compound, space group, case, theory, remark, result, expt.
trigonal Ti3MnC2As2, P3m1, -, r²SCAN with spin–orbit coupling, -, magnetic anisotropy constant -0.39 MJ/m³; magnetic anisotropy energy -0.25 meV per magnetic atom; spin magnetisation 0.23 T, -
monoclinic SrBi2O4, C2/m, conduction electrons, HSE06 with spin–orbit coupling, -, Seebeck coefficient at 900 K (doping 1e+18 per cm³) -644 μV/K; Seebeck coefficient at 900 K (doping 1e+19 per cm³) -446 μV/K; Seebeck coefficient at 900 K (doping 1e+20 per cm³) -250 μV/K; Seebeck coefficient at 900 K (doping 1e+21 per cm³) -85 μV/K, -
hexagonal ScFe3Ge2, P63/mmc, -, DFT-r2SCAN, -, field gradient Vzz (Sc) -1.45 ×10²¹ V/m²; field gradient's asymmetry (Sc) 0.00; quadrupole coupling size (Sc) 7.69 MHz; highest NQR line (Sc) 1.65 MHz; field gradient Vzz (Ge) 3.90 ×10²¹ V/m²; field gradient's asymmetry (Ge) 0.00, -
tetragonal CaPd4Sb2, P42/mnm, 121Sb Mössbauer spectrum, DFT-r2SCAN, -, isomer shift against InSb (Sb) 1.46 mm/s; quadrupole coupling (Sb) -3.75 mm/s; field gradient Vzz (Sb) 8.56 ×10²¹ V/m²; field gradient's asymmetry (Sb) 0.94, -
tetragonal Fe5Ga2Si, P4/mmm, -, DFT-r2SCAN, -, bulk modulus 138 GPa, -
orthorhombic CaLaCuTeSe2, Cmcm, -, r²SCAN+rVV10, -, distance to the next valence band 0.07 eV, -
rhombohedral Sn2TeSe, R3m, -, r²SCAN+rVV10, -, exfoliation energy 28.0 meV/Å²; exfoliation energy 107 meV/atom; exfoliation energy without relaxing the layer 35.4 meV/Å²; exfoliation energy from a better stacking 37.7 meV/Å², -
GeS/HfSe3 heterobilayer, -, -, r²SCAN+rVV10 with HSE06 band edges, -, electron barrier from the lower sheet into the upper 1.52 eV, -
trigonal Sr3Ga3Ge2SbO14, P321, calculated at 600 K, DFT-r2SCAN, -, cubic forces at classical thermal displacements percent of harmonic 22; four phonon percent of heat carrying phonons scattering 28; tunnelling percent of conductivity 53, -
Bi2Pt2O7 pyrochlore, -, -, DFT-HSE06, -, theoretical least direct gap 2.25 eV; theoretical band gap with spin-orbit coupling 1.83 eV; theoretical least direct gap with spin-orbit coupling 1.92 eV, -
cubic Pb2NiTeO6, Fm-3m, -, r²SCAN+U, -, "electrons per atom (filled shells, Pb 6s) 1.9; band centre from the valence band top (filled shells, Pb 6s) -5.36 eV; electrons per atom (filled shells, Pb 6p) 0.9; band centre from the valence band top (filled shells, Pb 6p) -2.94 eV; electrons per atom (filled shells, Ni 3d) 8.2; band centre from the valence band top (filled shells, Ni 3d) -2.65 eV", -
cubic Y4C3, I-43d, "C 1s core-level photoemission, reference: graphite, in space group 194", DFT-r2SCAN, -, binding energy from the valence band top 281.26 eV; binding energy shift -3.14 eV; initial state part of the shift -1.85 eV; screening part of the shift -1.28 eV, -
orthorhombic B5N4Sb, Imm2, -, GFN1-xTB (tight binding), -, volume 7.9 Å³ per atom, -
hexagonal BP, P63/mmc, +0.75% (0001) biaxial strain, DFT (LDA), -, mean electron effective mass 0.45 electron masses, "unstrained BP (zincblende, F-43m): electron mass 0.67 m_e (300 K)"
cubic KTaF6, Fm-3m, -, DFT-r2SCAN, -, formation energy -3.50 eV per atom, -
cubic MnAu2Ga, Fm-3m, -, SCAN+rVV10, doubtful: it includes the strain energy of another functional's geometry, formation energy -0.29 eV per atom, -
rhombohedral In2S3, R-3c, -, DFT-r2SCAN, -, formation energy -0.75 eV per atom, In2S3 (I41/amd): formation enthalpy -355.6 kJ/mol (298 K)
orthorhombic Ba2Sc2O5, Ima2, -, r²SCAN with independent particles and HSE06's gap, -, Abbe number 34.1; spread of the onset of absorption between polarisations 0.31 eV; electronic permittivity by independent particles 3.77; limiting solar efficiency of a film 500 nm thick 0.0 %; absorption coefficient at 589 nm 0.00 per μm, -
monoclinic C7H2Ag2O6, C2/c, -, r²SCAN+rVV10, -, "electrons per atom (filled shells, O 2p) 4.5; band centre from the valence band top (filled shells, O 2p) -4.46 eV", -
orthorhombic LiSr2US5, Cmc21, -, DFT-r2SCAN, -, energy above hull 30 meV/atom; cohesive energy 4.78 eV/atom; density 4.38 g/cm³; formation energy with spin-orbit coupling -1.968 eV/atom, -
chalcopyrite BeSnAs2, I-42d, As_Sn, r²SCAN with HSE06 band edges, -, transition level above valence band (+1/0) 0.55 eV; transition level below conduction band (+1/0) 0.79 eV, -
trigonal K3Ag2CdCl9, P-3m1, -, r²SCAN+rVV10, -, "electrons per atom (filled shells, Cl 3p) 5.6; band centre from the Fermi level (filled shells, Cl 3p) -2.42 eV", -
Pnma Cd2GeAs4(001) on Fm-3m Rb2TeCl6(100), -, -, r²SCAN+rVV10, -, work of separation 0.342 J/m²; shortest distance across 2.93 Å; interface dipole 1.53 eV, -
hexagonal CsY2TlTe4, P-6m2, -, DFT-r2SCAN, -, hole mass (harmonic mean over directions) 0.708 m_e, -
hexagonal ZrCuGa, P63/mmc, -, DFT-r2SCAN, -, percent change of axes for 1 percent of volume (a) 0.25; percent change of axes for 1 percent of volume (c) 0.49, -
Ta4Rh3, P6/mmm, -, DFT-r2SCAN, -, theoretical band gap with spin-orbit coupling 0.00 eV, -
C4Cl3CoO4Ge, R3, at 0.5 GPa, optB88-vdW, doubtful, hole mass (harmonic mean over directions) 6.546 m_e, -
tetragonal Cu2RuWO6, I4/mmm, -, DFT-r2SCAN, the magnetic order is undecided, largest atomic moment 0.67 μB; magnetisation 0.12 T; size of the spin polarisation at Fermi level 52 %; lead of parallel spins over the best other order 15 meV per magnetic atom, -
tetragonal YCo4B4, P42/n, -, DFT-r2SCAN, -, field gradient Vzz (Y) 12.7 ×10²¹ V/m²; field gradient's asymmetry (Y) 0.03; field gradient Vzz (Co) 2.06 ×10²¹ V/m²; field gradient's asymmetry (Co) 0.81; quadrupole coupling size (Co) 20.9 MHz; highest NQR line (Co) 4.17 MHz, -
Cs2GdYS4, P-3m1, -, r²SCAN+rVV10, -, field gradient Vzz (Cs) -17.8 ×10²¹ V/m²; field gradient's asymmetry (Cs) 0.00; quadrupole coupling size (Cs) 1.48 MHz; highest NQR line (Cs) 0.317 MHz; field gradient Vzz (Gd) 4.91 ×10²¹ V/m²; field gradient's asymmetry (Gd) 0.01, -
monoclinic NiPd2Te4, C2/m, -, DFT-r2SCAN, -, volume 22.3 Å³ per atom, -
monoclinic SrSn2Br6·5H2O, C2/c, -, r²SCAN+rVV10, -, energy above hull 8 meV/atom; cohesive energy 3.50 eV/atom; density 3.76 g/cm³; formation energy with spin-orbit coupling -1.190 eV/atom, -